Computed values

tetragonal BAl2P2As (space group I-4m2) by PET-OMAD-S (machine-learned potential) => conventional cell volume (12 atoms) 214.7 Å³
trigonal CuNiSb2 (space group P-3m1) by vdW-DF-C09 => conventional cell volume (Z = 1) 73.35 Å³
Y2CdS4 thiospinel by r2SCAN+D4 => conventional cell volume 1411 Å³, number of formula units Z 8
monoclinic InGaTe2 (space group Pm) by PBE+D3(BJ) => conventional cell volume 259.0 Å³, number of formula units Z 2